r2SCAN+rVV10 gives Tl4InCl5 in I4 an electron density of states mass of 1.2 m_e, an effective density of conduction states at 300 K of 3.4e+19 per cm³, a distance to the next conduction band of 0.59 eV, a hole mass of 1.5 m_e, a hole density of states mass of 4.4 m_e and an effective density of valence states at 300 K of 2.3e+20 per cm³.
r2SCAN+rVV10 predicts that AcCe2Rb3S6 in C2/m, #12 has an electron density of states mass of 5.4 m_e, an effective density of conduction states at 300 K of 3.1e+20 per cm³, a distance to the next conduction band of its spin of 0.00 eV, a hole density of states mass of 30 m_e, an effective density of valence states at 300 K of 4.2e+21 per cm³ and a distance to the next valence band of its spin of 2.03 eV.
r2SCAN predicts that LiLuIn2F6 in Fm-3m has an electron density of states mass of 1.1 m_e, an effective density of conduction states at 300 K of 2.8e+19 per cm³, a distance to the next conduction band of 1.12 eV, a hole mass of 1.8 m_e, a hole density of states mass of 4.3 m_e and an effective density of valence states at 300 K of 2.2e+20 per cm³.
r2SCAN gives BCsO11P2Zn4 in P21/m, #11 an electron density of states mass of 0.49 m_e, an effective density of conduction states at 300 K of 8.5e+18 per cm³, a distance to the next conduction band of 0.61 eV, a hole mass of 8.0 m_e, a hole density of states mass of 8.5 m_e and an effective density of valence states at 300 K of 6.2e+20 per cm³.
r2SCAN gives NaAlMo2O8 (sodium aluminum molybdate) in P-3m1, #164 an electron density of states mass of 12 m_e, an effective density of conduction states at 300 K of 1.1e+21 per cm³, a distance to the next conduction band of 0.00 eV, a hole mass of 2.9 m_e, a hole density of states mass of 4.7 m_e and an effective density of valence states at 300 K of 2.5e+20 per cm³.
r2SCAN+rVV10 predicts that C4H5N3I2 in P-1 has an electron density of states mass of 2.7 m_e, an effective density of conduction states at 300 K of 1.1e+20 per cm³, a distance to the next conduction band of 0.00 eV, a hole mass of 3.9 m_e, a hole density of states mass of 6.2 m_e and an effective density of valence states at 300 K of 3.9e+20 per cm³.
r2SCAN+rVV10 gives CeK2S6Sb2 in C2/m, #12 an electron density of states mass of 34 m_e, an effective density of conduction states at 300 K of 4.9e+21 per cm³, a distance to the next conduction band of 0.09 eV, a hole mass of 1.3 m_e, a hole density of states mass of 1.7 m_e and an effective density of valence states at 300 K of 5.7e+19 per cm³.
r2SCAN+rVV10 gives C3H3O3F4 in C2/c, #15 an electron density of states mass of 5.0 m_e, an effective density of conduction states at 300 K of 2.8e+20 per cm³, a distance to the next conduction band of 0.00 eV, a hole mass of 5.3 m_e, a hole density of states mass of 14 m_e and an effective density of valence states at 300 K of 1.3e+21 per cm³.
r2SCAN gives B2Be2FKO6Sr in P63/m, #176 an electron density of states mass of 0.56 m_e, an effective density of conduction states at 300 K of 1.1e+19 per cm³, a distance to the next conduction band of 0.68 eV, a hole mass of 3.3 m_e, a hole density of states mass of 9.3 m_e and an effective density of valence states at 300 K of 7.1e+20 per cm³.
r2SCAN gives BaCsH6Rh in F-43m, #216 an electron density of states mass of 2.9 m_e, an effective density of conduction states at 300 K of 1.3e+20 per cm³, a distance to the next conduction band of 1.34 eV, a hole mass of 31 m_e, a hole density of states mass of 43 m_e and an effective density of valence states at 300 K of 7.1e+21 per cm³.
r2SCAN+rVV10 predicts that CsNaS2Zn in C2/c, #15 has an electron density of states mass of 0.28 m_e, an effective density of conduction states at 300 K of 3.7e+18 per cm³, a distance to the next conduction band of 0.85 eV, a hole mass of 1.5 m_e, a hole density of states mass of 1.6 m_e and an effective density of valence states at 300 K of 5e+19 per cm³.
r2SCAN+rVV10 gives KNaAl2Br8 in R-3 an electron density of states mass of 0.36 m_e, an effective density of conduction states at 300 K of 5.3e+18 per cm³, a distance to the next conduction band of 1.13 eV, a hole mass of 9.0 m_e, a hole density of states mass of 17 m_e and an effective density of valence states at 300 K of 1.8e+21 per cm³.